Simulation summary

When cubic Dy₄Rh₇Ge₆ (Im3̄m) is calculated with r²SCAN, the pressure shift rate of the highest-frequency vibrational mode is 2.7 cm-1/GPa, the Grüneisen parameter of the highest-frequency mode is 1.55, the lowest Grüneisen parameter among modes from 50 cm-1 upward is 1.3 and the volumetric elastic modulus is 147 GPa.

When Y2Co2In (Immm) is calculated with r²SCAN, the magnetization is 0.22 T and the P(E_F) is -47 %.

We ran r²SCAN on monoclinic La₂CuPtO₆ (C2/m) and found that its hole effective mass m_h* at 14° from [100] is 3.1 m0, its hole effective mass m_h* at 14° from the (001) normal is 6.3 m0 and its hole effective mass along the b axis is 7.0 m0.

When hole transport in triclinic C₆H₃CsN₂O₆ (P1̄) is calculated with HSE06 with spin–orbit coupling (remark: The holes are so heavy that they may hop rather than move in bands, which the calculation assumes), the S at carrier concentration 1e+18 cm⁻³ and T = 900 K is 751 uV/K, the S at carrier concentration 1e+19 cm⁻³ and T = 900 K is 553 uV/K, the S at carrier concentration 1e+20 cm⁻³ and T = 900 K is 354 uV/K and the S at carrier concentration 1e+21 cm⁻³ and T = 900 K is 152 uV/K.

We ran r²SCAN on the (111) surface of Sr2BiRhO6 (C2/m) and found that its vacuum work function is 5.08 eV.

We ran r²SCAN on orthorhombic Mg₆Pt₂Au (Immm) and found that its mean atoms-in-molecules (AIM) charge on Mg is 1.51 e, its mean atoms-in-molecules (AIM) charge on Pt is -3.20 e and its mean atoms-in-molecules (AIM) charge on Au is -2.65 e.

When tetragonal Cs₂CaCdBi₂ (P4̄m2) is calculated with r2SCAN+rVV10, the ΔE_f is -0.72 eV per atom.

We ran r²SCAN on tetragonal SrGe₂P₂ (P4₂mc) and found that its Fröhlich electron-phonon coupling parameter for holes is 0.660, its binding energy of the hole polaron is 14 meV, its polaronic hole mass is 0.37 m0 and its average energy of the polar longitudinal-optic modes is 21 meV.

When VMn (Pm-3m) is calculated with r²SCAN, the average on-site force constant of V is 176 N/m and the average on-site force constant of Mn is 141 N/m.

We ran r²SCAN on trigonal ScIn₂N₃ (P3̄m1) and found that its average volume per atom is 12.2 Å^3/atom.

We ran r2SCAN+rVV10 on cubic SrLa₂Se₄ (Fd3̄m) and found that its bulk modulus K is 45 GPa.

We ran HSE on LiAlS2 (I-42d) and found that its ΔE_f is -1.41 eV per atom.